[r²SCAN] W2Bi3SbO12 (space group P1), temperature: 900, doping: 19: p-type PF_max (900 K, τ = 10 fs) = 6.6 μW/(cm K²), maximum p-type power factor along the best axis at 900 K (τ = 10 fs) = 14.5 μW/(cm K²), p-type power factor anisotropy at 900 K (best-axis peak over worst-axis value at the same doping) = 8.2